Computed values

r2SCAN+U+rVV10 run on Tl2AgCuBr6 [P21/c] finished: occupied Cu 3d band center relative to the Fermi level = -3.38 eV, n(Br 4p) per atom summed over filled states = 5.4, occupied Br 4p band center relative to the Fermi level = -2.23 eV
r²SCAN run on LaAu2GaAl4 [P4/nmm] finished: mean atoms-in-molecules (AIM) charge on La = 1.54 e, mean atoms-in-molecules (AIM) charge on Au = -3.21 e, mean atoms-in-molecules (AIM) charge on Ga = -1.52 e, mean atoms-in-molecules (AIM) charge on Al = 1.60 e
r2SCAN+rVV10 shifted to the HSE06 gap run on Rb2AcUTe4 [P2/m] finished: calculated excess of the optical onset over the energy gap = 0.06 eV, direct absorption edge (α = 10 μm⁻¹) = 3.55 eV, direct-transition absorption coefficient α(589 nm) = 4.5 per μm, photovoltaic efficiency limit of a 0.5 μm film from direct optical transitions = 29.8 %
r²SCAN run on Pd2AgCuIn [R3m], Bi-for-Ag substitution (Bi_Ag), 1 out of 7 finished: D(E) averaged from about 0.4 eV below to about 0.4 eV above E_F = 0.447 states/eV per atom
r²SCAN run on Sr2Sn [Pnma] finished: mass density = 4.25 g/cc, formation energy ΔE_cp relative to the most competing phases = -65 meV/atom, atomization energy per atom = 3.04 eV atom⁻¹; vs experiment: density = 4.29 g/cm³ (NiSiTi type, X-ray diffraction)
r2SCAN+rVV10 run on CdS(11-20) (P63mc)/SrSiO3(10-1) (C2/c) interface finished: work per unit area to separate the interface into two free surfaces = 0.61 J m⁻², shortest interfacial contact distance = 2.20 Å, dipole-induced potential shift at the interface = 0.83 eV
r2SCAN+rVV10 run on amorphous Y53Hf47 oxide (remark: a learned potential made the glass) finished: ρ = 7.107 g/cc, Young's modulus = 126.365 GPa, average cation coordination number = 6.324, bond length (mean) = 2.206 Å, formation energy = -3.799 eV atom⁻¹
r2SCAN+D3(BJ) run on Mo2VReS8 [Imm2] finished: longest Re bond length in the first coordination shell = 2.374 Å
r²SCAN run on Ca2PtZn7 [P-4m2] (remark: metallic, and in good metals electrons carry most of the heat) finished: ratio of bulk modulus to shear modulus = 3.51, longitudinal sound velocity = 3.83 km s⁻¹, transverse wave speed c_T = 1.74 km s⁻¹, average sound speed v_avg = 1.96 km s⁻¹, Debye temperature (Θ_D) = 222 K, lower limit of lattice thermal conductivity = 0.59 W/m-K
r2SCAN with HSE06 band edges run on clinocervantite (SbO2), H interstitial defect (H_i), Δμ at the growth limit of lowest defect ΔH_f finished: defect formation energy at mid-gap = 0.28 eV
GGA-PBEsol run on GeSi3 [P-4m2], pressurized to 2 GPa finished: average volume per atom = 20 Å^3/atom
HSE run on Mg2Ti3O8 [P63mc], interstitial O (O_i) finished: transition level (+3/+1) above E_v = 1.28 eV, transition level (+3/+1) below E_c = 3.11 eV, donor level (+1/0) above E_v = 1.76 eV, donor level (+1/0) below E_c = 2.64 eV
r²SCAN run on BaSr(SeO3)2 [R-3] finished: hole effective mass in the ab plane = 5.4 m₀, m_h* along c = 1.2 m₀
r2SCAN+rVV10 run on AlHTe [P1] finished: electron effective mass = 0.61 m₀
r2SCAN+U run on NiCr2O7 [P21] finished: rigidity modulus = 22 GPa, Young's modulus = 55 GPa
r²SCAN run on BiGaSeO6 [P-31c] finished: hole effective mass in the ab plane = 0.75 m₀, m_h* along c = 0.48 m₀
r²SCAN run on BaPd2Ag3 [P6/mmm] finished: V_zz at the Ba nucleus = 11.0 ×10²¹ V/m², Ba-site field-gradient asymmetry parameter = 0.00, magnitude of e²qQ/h at the Ba site = 62.7 MHz, Ba NQR frequency ν_NQR (highest line) = 31.4 MHz, V_zz at the Pd nucleus = -6.64 ×10²¹ V/m², Pd-site field-gradient asymmetry parameter = 0.00
r²SCAN run on MgRhCuGa [Pmmm] finished: magnitude of e²qQ/h at the Ga site = 29.8 MHz, Ga NQR frequency ν_NQR (highest line) = 14.9 MHz
r²SCAN run on Cu3Au-type TiIr3, Lu-for-Ti substitution (Lu_Ti), 1 out of 8 finished: ΔE_sub = 1.1 eV
HSE06 + SOC run on AlSb [P42/mnm], electrons finished: peak τ-scaled power factor σS²/τ at 300 K = 12 ×10¹⁰ W/(m K² s), peak τ-scaled power factor σS²/τ at 600 K = 42 ×10¹⁰ W/(m K² s), peak τ-scaled power factor σS²/τ at 900 K = 81 ×10¹⁰ W/(m K² s)
Boltzmann equation in the hybrid HSE06 run on MgSc2Te4 [Fd-3m] finished: relative weight of the Wigner coherence term in κ_lat at 300 K (BTE with the HSE06 hybrid functional) = 3.78 %, κ_L,max/κ_L,min at 300 K (HSE06, BTE) = 1.00, phonon thermal conductivity κ_ph in the direction where it is lowest, from the Boltzmann equation with HSE06 at 300 K = 4.07 W/m-K, average frequency-normalised phonon broadening at 300 K at the HSE06 level = 1.4 %, orientationally averaged κ_ph at T = 300 K from the BTE with HSE06 force constants = 4.07 W/m-K
r2SCAN+rVV10 with HSE06 band edges run on ThNBr [P4/nmm], Nb-for-Th substitution (Nb_Th) finished: N_unpaired (q = +1) = 0.00, N_unpaired (q = 0) = 1
r2SCAN+rVV10 run on LaSn3(110) (Pm-3m)/Cu15Si4(110) (I-43d) interface finished: work per unit area to separate the interface into two free surfaces = 2.25 J m⁻², shortest interfacial contact distance = 2.53 Å, contact potential difference Φ(film) − Φ(substrate) = -1.09 eV
MS-B86bl run on Ni3GeTe2, atomically thin sheet finished: work function = 4.2 eV